PET-OMAD-S (machine-learned potential) predicts that Cu2Te in I41/amd has a unit cell volume of 237.5 Å³, a number of atoms in the cell of 12 and a volume per atom of 19.79 Å³.
PBEsol gives zinc tungsten oxide (ZnWO4) in I4_1/a, tetragonal a unit cell volume (Z = 4) of 262.2 Å³.
PBEsol predicts that indium gallium nitride (InGa2N3) in Pmn2_1, orthorhombic has a unit cell volume of 151.5 Å³ and a number of formula units Z of 2.
r²SCAN+rVV10 predicts that sodium telluride (Na2Te7) in R-3, rhombohedral has a unit cell volume (hexagonal axes) of 939.6 Å³ and a number of formula units Z of 3.
r2SCAN gives yttrium iridium sulfide (Y6IrS4) in Cmcm, orthorhombic a unit cell volume of 998.4 Å³ and a number of formula units Z of 4.
r2SCAN gives lead indium oxide (Pb3In2O6) in I4/mmm, tetragonal a unit cell volume (22 atoms) of 353.9 Å³ and a volume per atom of 16.08 Å³.
GFN1-xTB (tight binding) predicts that SiGe7 in P3m1, trigonal has a unit cell volume of 192.2 Å³, a number of formula units Z of 1 and a volume per atom of 24.02 Å³.
r²SCAN+D3(BJ) gives VNO2F6 in Cmmm (remark: doubtful) a unit cell volume (20 atoms) of 245.8 Å³ and a volume per atom of 12.29 Å³.
r2SCAN gives AlGaGeO5 in Cmc2_1, orthorhombic a unit cell volume (Z = 4) of 330.1 Å³.
r²SCAN+rVV10 gives NH4RbCd2F6 in Pmn2_1, orthorhombic a unit cell volume (Z = 2) of 334.3 Å³ and a volume per atom of 11.94 Å³.
r²SCAN+rVV10 gives IrI2Cl in C2/m a unit cell volume of 489.6 Å³, a number of atoms in the cell of 16 and a volume per atom of 30.60 Å³.
r2SCAN predicts that KFeAs2 in Cm has a unit cell volume of 776.3 Å³ and a number of atoms in the cell of 32.
r2SCAN gives KSn2I4Br in Cmcm, orthorhombic a unit cell volume of 1481 Å³ and a number of formula units Z of 4.
r2SCAN gives intermetallic ReRuOs2 in P-6m2, hexagonal a unit cell volume (4 atoms) of 56.36 Å³ and a volume per atom of 14.09 Å³.
revPBE+D3 predicts that tetragonal KN3 has a unit cell volume (16 atoms) of 272.2 Å³.
HSE06 predicts that IrAsTe in Pca2_1, orthorhombic has a unit cell volume of 235.1 Å³, a number of formula units Z of 4 and a volume per atom of 19.59 Å³.
PBE predicts that titanium tin telluride (TiSnTe) in P3m1, trigonal has a unit cell volume (3 atoms) of 75.20 Å³.
r2SCAN gives YBiO4 in P2/c a unit cell volume (12 atoms) of 157.8 Å³.
PBEsol gives K2Ag2TiSe4 in C222 a unit cell volume of 480.4 Å³ and a number of formula units Z of 2.
HSE06 gives intermetallic BaCaAg2Zn2 in P-3m1, trigonal a unit cell volume of 158.9 Å³ and a number of formula units Z of 1.
r²SCAN+U gives potassium uranium niobium oxide (K4UNb3O12) in Im-3m, cubic a unit cell volume of 542.4 Å³ and a number of formula units Z of 2.
PBEsol predicts that intermetallic Rh2In3 in P-3m1, trigonal has a unit cell volume of 94.34 Å³ and a number of formula units Z of 1.
r2SCAN predicts that BaLaAgS3 in Cmcm has a unit cell volume (Z = 4) of 634.0 Å³.
rVV10 gives Au2SiSe3 in Cmc21 (remark: doubtful: it relaxed to a cell whose proportions differ from the given one's by over 8%) a unit cell volume of 621.4 Å³ and a number of formula units Z of 4.
r2SCAN gives calcium sulfide (CaS2) in Cmcm, orthorhombic a unit cell volume (12 atoms) of 294.6 Å³ and a volume per atom of 24.55 Å³.
HSE06 gives strontium molybdenum oxide (Sr3MoO6) in C2/m, monoclinic a unit cell volume (Z = 2) of 295.9 Å³.
r²SCAN+rVV10 predicts that SnPd4In in Cmmm has a unit cell volume (12 atoms) of 196.6 Å³.
r2SCAN predicts that cubic GaSb has a unit cell volume of 230.7 Å³, a number of atoms in the cell of 8 and a volume per atom of 28.83 Å³.
r2SCAN gives BeSiO3 in Aem2 a unit cell volume of 209.8 Å³ and a number of formula units Z of 4.
r2SCAN gives scandium indium sulfide (ScIn3S6) in R3, rhombohedral a unit cell volume (hexagonal axes) of 661.5 Å³ and a number of formula units Z of 3.
r²SCAN+U predicts that strontium manganese oxide (Sr7Mn4O15) in P2_1/c, monoclinic has a unit cell volume of 681.2 Å³ and a number of formula units Z of 2.
MACE-MPA-0 (machine-learned potential) gives intermetallic HfFeIrTl in F-43m, cubic a unit cell volume (Z = 4) of 269.6 Å³.